Calculated properties

[r2SCAN+rVV10] Y6Ge3TeSe2 (space group C2/m, No. 12): Fermi-level density of states = 0.12 per eV per atom
[DFT-r2SCAN] hafnium titanium molybdenum germanide (HfTi3Mo2Ge4) (space group Amm2, No. 38): volume per atom = 16.1 Å^3/atom
[DFT-r2SCAN] Pd2Zn3 (space group R-3m): ε_2^inter(0.5 eV) = 31, ε_2^inter(0.75 eV) = 41, ε_2^inter(1 eV) = 32, ε_2^inter(1.25 eV) = 25, ε_2^inter(1.5 eV) = 19, ε_2^inter(2 eV) = 13
[DFT-r2SCAN] Al3O3N (space group R-3m, No. 166), T/K = 600: force from third-order IFCs as % of that from second-order IFCs at classical thermal displacements = 17, four-phonon percentage of the total scattering rate of heat-carrying phonons = 7, tunnelling contribution as a percentage of thermal conductivity = 7
[r2SCAN+rVV10] La5Sb2AsN (space group P4/mmm, No. 123): ε_2^inter(0.5 eV) = 19, ε_2^inter(0.75 eV) = 17, ε_2^inter(1 eV) = 12, ε_2^inter(1.25 eV) = 7.8, ε_2^inter(1.5 eV) = 4.6, ε_2^inter(2 eV) = 6.7
[DFT-r2SCAN] Ta4ZnC3 (space group P63/mmc): solar absorptance of an opaque sample = 43 %, visible transmittance T_vis at a film thickness of 10 nm = 16 %, spectral width of the hyperbolic regime = 0.00 eV, mean imaginary part of the interband dielectric function from 800 to 2500 nm = 38
[r2SCAN with HSE06 band edges] beta-B2O3 (space group Cmc21), interstitial O: zero-phonon transition energy for electron capture by the q = 0 defect = 6.08 eV, Franck–Condon relaxation energy on electron trapping by the 0 charge state = 5.75 eV, mean phonon energy ħω for electron capture at q = 0 = 102 meV, lower bound on the HR factor for electron capture at charge 0 = 56.5, classical electron capture barrier for charge state 0 = 0.00 eV
[G0W0@HSE06] Ba2B10O17 (space group P-1, No. 2), using the r²SCAN-relaxed structure: calculated lowest direct bandgap = 9.56 eV